Calculated properties

At the r2SCAN meta-GGA level, La3Ge2 [R-3, no. 148] shows a unit cell volume (hexagonal axes, 45 atoms) of 1385 Å³. At the PET-OMat-S (machine-learned potential) level, Fe3Ga [I4/mmm] shows a unit cell volume (Z = 2) of 95.04 Å³. At the rVV10 level, NbSnMo2S8 [P-6m2, no. 187] shows a unit cell volume (Z = 1) of 240.0 Å³. According to DFT (PBE), TaNbCN [P4/mmm, no. 123] has a unit cell volume (Z = 1) of 43.92 Å³ and a volume per atom of 10.98 Å³. At the r2SCAN meta-GGA level, Zr3Ir [Cmcm, no. 63] shows a unit cell volume of 338.7 Å³ and a number of formula units Z of 4. According to HSE06 hybrid DFT, ordered Cd0.2Zn0.8Te [P3m1, no. 156] has a unit cell volume of 605.6 Å³ and a number of atoms in the cell of 20. According to r2SCAN meta-GGA, Zr5IrGa2 [I4/mmm, no. 139] has a unit cell volume of 306.7 Å³ and a number of formula units Z of 2. At the MACE-MPA-0 (machine-learned potential) level, ZrTa2C3 [P-3m1, no. 164] shows a unit cell volume (Z = 2) of 140.5 Å³. According to r2SCAN+U, NaMoF6 [C2/m, no. 12] has a unit cell volume of 265.1 Å³ and a number of atoms in the cell of 16. At the DFT (PBEsol) level, V2CPb [P63/mmc] shows a unit cell volume of 111.5 Å³ and a number of atoms in the cell of 8. At the r2SCAN+rVV10 level, Ba2BiSbI2 [P-4m2, no. 115] shows a unit cell volume (Z = 1) of 226.9 Å³ and a volume per atom of 37.82 Å³. At the r2SCAN+D4 level, Sr2CuZnO4 [P4/mmm, no. 123] shows a unit cell volume of 125.7 Å³ and a number of atoms in the cell of 8. According to DFT (PBEsol), Sr2Sc2Si2O [I4/mmm, no. 139] has a unit cell volume of 305.2 Å³, a number of formula units Z of 2 and a volume per atom of 21.80 Å³. According to DFT-LDA, chalcopyrite AgAlTe2 has a unit cell volume (16 atoms) of 463.4 Å³. According to DFT (PBEsol), CoCuSi4 [R-3m, no. 166] has a unit cell volume (hexagonal axes, Z = 3) of 242.1 Å³. At the DFT (PBEsol) level, CsRbZn2Sb2 [P-3m1, no. 164] shows a unit cell volume of 204.1 Å³ and a number of formula units Z of 1. At the PET-OMat-S (machine-learned potential) level, TiIrPt2 [P4/mmm, no. 123] shows a unit cell volume of 60.01 Å³, a number of atoms in the cell of 4 and a volume per atom of 15.00 Å³. At the DFT (PBEsol) level, hcp Zn [P63/mmc] shows a unit cell volume (2 atoms) of 28.42 Å³. According to HSE06 hybrid DFT, Ba2(CN2)Cl2 [C2/m, no. 12] has a unit cell volume (14 atoms) of 350.3 Å³. At the DFT-LDA level, C54 TiSi2 shows a unit cell volume (24 atoms) of 324.9 Å³. At the DFT (PBEsol) level, InS [Fm-3m, no. 225] shows a unit cell volume of 174.0 Å³ and a number of atoms in the cell of 8. According to DFT (PBEsol), CoCu3Al8 [C2, no. 5] has a unit cell volume (24 atoms) of 340.0 Å³. According to r2SCAN+rVV10+SOC, LuInSe2 [R3m, no. 160] has a unit cell volume (hexagonal axes) of 323.3 Å³ and a number of atoms in the cell of 12. At the PET-OMat-S (machine-learned potential) level, Ru3ZnN [Pm-3m] shows a unit cell volume (Z = 1) of 64.12 Å³ and a volume per atom of 12.82 Å³.